Simulation summary

Calculations on Sc$_{4}$Bi$_{3}$Se in R$\bar{3}$m with r²SCAN yield a unit cell volume (hexagonal axes) of 608.2 Å³, a number of atoms in the cell of 24 and a volume per atom of 25.34 Å³.
With r2SCAN+rVV10, we obtain for Ge$_{2}$SeS in Pmn2$_{1}$ a volume of the conventional unit cell of 179.1 Å³, a number of atoms in the cell of 8 and a volume per atom of 22.39 Å³.
Calculations on trigonal dititanium carbide in R$\bar{3}$m with PET-OMAD-S (machine-learned potential) yield a conventional cell volume (hexagonal axes, 9 atoms) of 116.5 Å³.
Calculations on Hf2NbVSi4 in Pmmm with GGA-PBE yield a cell volume V of 128.3 Å³ and a number of formula units Z of 1.
Calculations on LaNiC2 in Amm2 with MACE-MPA-0 (machine-learned potential) yield a unit-cell volume of 111.3 Å³, a number of atoms in the cell of 8 and a volume per atom of 13.91 Å³.
Calculations on BaMg2AuAg in I4mm with r²SCAN yield a unit-cell volume (Z = 2) of 258.5 Å³.
Calculations on Ba$_{2}$SrIn$_{2}$O$_{6}$ in I4/mmm with r²SCAN yield a unit cell volume (22 atoms) of 365.0 Å³.
With GGA-PBEsol, we obtain for ω-zirconium a cell volume (3 atoms) of 66.32 Å³ and a volume per atom of 22.11 Å³.
Calculations on tribarium diantimonide in Cmcm with r²SCAN yield a cell volume V (20 atoms) of 944.8 Å³.
With GGA-PBEsol, we obtain for Cd$_{2}$SSe in Pmn2$_{1}$ a unit cell volume of 213.7 Å³ and a number of atoms in the cell of 8.
With r2SCAN+rVV10, we obtain for K$_{2}$ZnGeTe$_{4}$ in I$\bar{4}$2m a cell volume (16 atoms) of 501.6 Å³.
With r²SCAN, we obtain for Ca$_{6}$ZrSi$_{4}$ in P$\bar{4}$3m a unit-cell volume of 353.3 Å³ and a number of formula units Z of 1.